Formula, Space group, Method, Remark, Result
ordered Cs1.5KLi0.5Sb, R-3m, DFT (r2SCAN), -, harmonic mean of the directional hole effective masses 1.537 mₑ
ordered Mg0.5Hg0.25Zn0.25Te0.75Se0.25, Pm, DFT (r2SCAN), -, harmonic mean of the directional hole effective masses 0.582 mₑ; Γ-point frequency of the computational cell's topmost phonon branch 267.7 cm^-1; mixing enthalpy with respect to Pmm2 Mg2HgZnTe4 and Pmm2 Mg2HgZnSe4 9.473 meV per atom
Ga2RaBr6, R3, HSE06+D3(BJ), doubtful, harmonic mean of the directional hole effective masses 2.481 mₑ
K2FeGeTe4, I-42m, hybrid DFT (HSE06), doubtful: the cell isn't fully relaxed, harmonic mean of the directional hole effective masses 0.344 mₑ; highest spin moment of any atom 3.575 μB